Simulation summary

BeNa2GeSe4 in I-4, no. 82 was studied in DFT-HSE06, where its volume of the conventional unit cell (16 atoms) equals 389.3 Å³. Co2Ti2GeTe in P-4m2, no. 115 was studied in DFT-r2SCAN, where its volume of the conventional unit cell (6 atoms) equals 93.84 Å³. Within r2SCAN+rVV10, IrTa7 in I4/mmm, no. 139 is found to have a volume of the conventional unit cell (Z = 2) of 274.9 Å³. Within DFT-PBEsol, HfAu2CuZn2 in C2/m is found to have a volume of the conventional unit cell (Z = 2) of 190.4 Å³.